Na₃PaGe₂S₆ in C2/m was studied in r2SCAN meta-GGA, where its computed direct band gap with SOC equals 1.33 eV.

Na₂PtBr₆ in P2₁/c was studied in r2SCAN+rVV10, where its computed direct band gap with SOC equals 1.75 eV.

Nb₂Ir₂InBi in I-42d was studied in r2SCAN meta-GGA, where its computed direct band gap with SOC equals 0.62 eV.